Calculated properties

With r²SCAN, we obtain for GaRh2Mg (Fm-3m) an interband part of Im ε(ω) at a photon energy of 3 eV of 12 and an interband part of Im ε(ω) at a photon energy of 5 eV of 4.1.